crystal, symmetry, theory, remark, E_f [eV per atom]
Bi3IrO7, Cmcm, r2SCAN, -, -1.1
NbRh4Ga3, Pmma, r2SCAN, -, -0.7
Fe(SeO3)F, P21/c, r²SCAN+U, -, -1.5
LaCuZn2Ge, Imm2, SOGGA, -, -0.5
ordered ScIn0.5Ga0.5O3, R3, r2SCAN, -, -2.9
TiVO3, R3c, r²SCAN+rVV10, not the ground state, -3.0
NaI3O8, P-4, r2SCAN, -, -0.5
La5Sn2O12, C2/m, BLYP, doubtful: it includes the strain energy of another functional's geometry, -3.0